PdTe2 (P-3m1) by PBEsol → unit cell volume (3 atoms) 71.67 Å³